Calculations on Fm-3m Au(110) on Fm-3m PbF2(110), fit 4 with r2SCAN+rVV10 with HSE06 band edges (remark: this method failed a lab check: a barrier's change between two metals on one substrate) yield an electron barrier of 2.52 eV and a hole barrier of 2.90 eV.